formula	symmetry	system	theory	result
CdZnS2	Pna21	electrons	HSE06 + spin-orbit coupling	Seebeck coefficient at 600 K (doping 1e+18 per cm³) -372 μV/K; Seebeck coefficient at 600 K (doping 1e+19 per cm³) -185 μV/K; Seebeck coefficient at 600 K (doping 1e+20 per cm³) -58 μV/K
monoclinic La2AuC2	C2/c, #15	-	DFT (r2SCAN)	nearest neighbours (C–C) 1.32 Å; nearest neighbours (La–C) 2.50 Å; nearest neighbours (La–Au) 3.16 Å